Calculated properties

Formula  Space group  Functional  Result
NiPdCoSi₆  P3m1, No. 156  GGA-PBEsol  volume of the unit cell 122.9 Å³; number of formula units Z 1
Cs2LiAlAsP  Pbam  r2SCAN+rVV10  conventional cell volume 660.7 Å³; number of atoms in the cell 24
ZnNi₈Zr₃  R3m, No. 160  r²SCAN  unit cell volume (hexagonal axes, 36 atoms) 475.6 Å³
WMoAs2Br2  P3m1  r2SCAN+rVV10  volume of the conventional unit cell (6 atoms) 123.4 Å³
AlCrTiC  P3̄m1, No. 164  GGA-PBE  cell volume 99.68 Å³; number of atoms in the cell 8
Ba3Cu3Sc4O12  I4/mcm  r²SCAN  unit-cell volume (Z = 4) 1189 Å³; volume per atom 13.51 Å³
PtGe₂  Pnnm, No. 58  r2SCAN+rVV10  unit cell volume (Z = 2) 105.0 Å³
wurtzite InAs  P63mc  r2SCAN+D4  unit cell volume 112.8 Å³; number of atoms in the cell 4